crystal, space group, theory, remark, result
orthorhombic LaCuSiS4, #40, DFT (r2SCAN), -, cell volume V 601.7 Å³; number of atoms in the cell 28; volume per atom 21.49 Å³
tetragonal Pu-Ni-Sn compound Pu2Ni2Sn, #127, DFT (r2SCAN), not the ground state, unit cell volume (10 atoms) 200.5 Å³
tetragonal Cd5STe4, #139, DFT (PBE), -, volume of the conventional unit cell 550.7 Å³; number of atoms in the cell 20
hexagonal indium mononitride, #187, GFN1-xTB (tight binding), -, unit cell volume (Z = 1) 30.55 Å³; volume per atom 15.28 Å³
hexagonal zinc aluminum boride (ZnAl2B6), #191, rSCAN, -, cell volume V (9 atoms) 77.07 Å³
tetragonal Nb-Fe compound Nb5Fe, #123, HISS, -, cell volume V (6 atoms) 103.0 Å³; volume per atom 17.16 Å³
rhombohedral lanthanum yttriate, #148, DFT (r2SCAN), -, volume of the conventional unit cell (hexagonal axes) 480.7 Å³; number of formula units Z 6
tetragonal niobium molybdenum telluride (Nb4MoTe4), #87, DFT (r2SCAN), -, volume of the conventional unit cell 429.3 Å³; number of formula units Z 2
rock-salt europium monoselenide, #225, hybrid DFT (HSE06), -, conventional cell volume 239.8 Å³; number of formula units Z 4
Mg2Zn3Se5, I4/mmm, DFT-LDA, -, unit cell volume 378.0 Å³; number of formula units Z 2; volume per atom 18.90 Å³
triclinic C28H34N4, #2, r2SCAN+rVV10, -, unit cell volume (66 atoms) 557.0 Å³
Cr2NbO6, Pc, r2SCAN+U, -, unit cell volume 749.5 Å³; number of formula units Z 8; volume per atom 10.41 Å³
hcp Ag, P63/mmc, SCC-DFTB (tight binding), -, volume of the unit cell 38.59 Å³; number of atoms in the cell 2; volume per atom 19.29 Å³
trigonal titanium tin telluride (TiSn2Te6), #164, PBE+D3(BJ), -, conventional cell volume 257.2 Å³; number of formula units Z 1
monoclinic scandium aluminum zirconium selenide (ScAlZrSe5), #6, r2SCAN+rVV10, -, unit cell volume 413.3 Å³; number of atoms in the cell 16
monoclinic mercury cadmium sulfide (HgCdS2), #8, hybrid DFT (HSE06), -, unit cell volume 413.0 Å³; number of formula units Z 4; volume per atom 25.81 Å³
Pb7Ga2, P-31m, PET-MAD-S 1.6 (machine-learned potential), -, unit cell volume (9 atoms) 262.2 Å³; volume per atom 29.13 Å³
trigonal strontium lanthanum zinc silicide (SrLaZn2Si2), #164, r2SCAN+D4, -, volume of the unit cell (6 atoms) 137.7 Å³
FeB-type YPt, Pnma, revPBE, -, unit cell volume (8 atoms) 182.1 Å³; volume per atom 22.76 Å³
orthorhombic CsPbI2Br, #62, LAK, -, cell volume 943.4 Å³; number of formula units Z 4
ScZnGaO4, Imma, DFT (PBEsol), -, unit cell volume (28 atoms) 309.6 Å³
CsNa2Bi, Pmmn, hybrid DFT (HSE06), -, conventional cell volume (Z = 2) 330.9 Å³
monoclinic calcium lanthanum carbide (CaLa2C6), #14, DFT (r2SCAN), -, unit cell volume 291.4 Å³; number of formula units Z 2
trigonal Li-Cu-Sn compound LiCuSn2, #164, DFT (PBE), -, cell volume V 85.57 Å³; number of formula units Z 1
orthorhombic sodium lithium tin sulfide (NaLiSn2S5), #20, DFT (r2SCAN), -, unit-cell volume 934.6 Å³; number of atoms in the cell 36
tetragonal rhodium orthovanadate, #109, PET-MAD-S 1.6 (machine-learned potential), -, volume of the conventional unit cell 242.6 Å³; number of atoms in the cell 24
tetragonal Nb-Mo-V compound NbMoV4, #119, r2SCAN+SOC, -, conventional cell volume 175.4 Å³; number of atoms in the cell 12; volume per atom 14.62 Å³
GaAlSe2Br2, Pm, DFT (r2SCAN), -, cell volume (6 atoms) 173.9 Å³
tetragonal Au-Zn compound Au3Zn, #123, BEEF-vdW, -, cell volume 70.53 Å³; number of atoms in the cell 4
hexagonal zinc titanium nitride (ZnTi3N2), #194, DFT (PBEsol), -, volume of the conventional unit cell 139.7 Å³; number of atoms in the cell 12
rhombohedral SrCd3In6O12Te, #160, TM, -, "unit cell volume (hexagonal axes, Z = 3) 1445 Å³"
Sn7S2Se2Te3, R-3m, DFT (r2SCAN), -, "unit cell volume (hexagonal axes, Z = 3) 1194 Å³; volume per atom 28.42 Å³"